MACE-MPA-0 (machine-learned potential) predicts that LuGeTeO6 in P312, trigonal has a cell volume of 112.4 Å³ and a number of atoms in the cell of 9.
r²SCAN gives La2IrAuBi2 in P-4m2, tetragonal a cell volume of 169.6 Å³, a number of formula units Z of 1 and a volume per atom of 28.27 Å³.